Computed values

1. Ca2PbTe3 (calcium lead telluride) (P-3m1): DFT-LDA unit-cell volume 185.6 Å³, number of formula units Z 1, volume per atom 30.93 Å³
2. LaInSb (lanthanum indium antimonide) (P4/nmm): DFT (PBEsol) unit cell volume (18 atoms) 562.3 Å³
3. Ba4Te3Se (Pm-3m): r2SCAN+D3(BJ) unit cell volume 332.8 Å³, number of formula units Z 1
4. Sr2Pb(AsO4)2 (R-3m): DFT (PBEsol) unit cell volume (hexagonal axes, Z = 3) 540.9 Å³
5. B1 LiCl: DFT (PBE) unit cell volume 136.2 Å³, number of atoms in the cell 8
6. Y3Ni4As4 (yttrium nickel arsenide) (Immm): DFT (r2SCAN) unit cell volume 362.6 Å³, number of formula units Z 2
7. CrVO4 (chromium vanadium oxide) (P-42_1m): DFT (PBE) volume of the unit cell (Z = 2) 119.2 Å³
8. BeZn3TeS3 (R3m): DFT (r2SCAN) volume of the unit cell (hexagonal axes, 24 atoms) 483.0 Å³
9. intermetallic Hf2Zr4CoIn2 (Amm2): BEEF-vdW unit cell volume (Z = 2) 386.6 Å³
10. ScCo3B2 (P6/mmm): PET-OMat-S (machine-learned potential) unit cell volume 61.44 Å³, number of atoms in the cell 6
11. Ru (Im-3m): r2SCAN-L cell volume (2 atoms) 28.44 Å³
12. rock salt CeN: vdW-DF3-opt2 cell volume 127.0 Å³, number of formula units Z 4, volume per atom 15.88 Å³
13. LaNi2SnAs (lanthanum nickel tin arsenide) (P4/nmm): DFT (r2SCAN) unit-cell volume 188.9 Å³, number of atoms in the cell 10, volume per atom 18.89 Å³
14. Hf2ZrSiO8 (Pmm2): DFT-LDA unit cell volume 122.2 Å³, number of formula units Z 1, volume per atom 10.19 Å³
15. KInTe2 (I4/mcm): DFT (PBE) conventional cell volume (Z = 4) 577.2 Å³
16. Sr3Si2N2 (P21/m): DFT (r2SCAN) unit cell volume (Z = 2) 305.8 Å³, volume per atom 21.84 Å³